Simulation summary

Q: What does RPBE give for the Heusler GaTaNi2 (110) surface (remark: on (110), N next to Ta, H to Ni and Ta)?
A: The barrier to splitting adsorbed NH3 in RPBE is 0.84 eV, the transition-state energy for splitting NH3 in RPBE is -0.261 eV and the energy of NH3's fragments side by side in RPBE is -1.68 eV.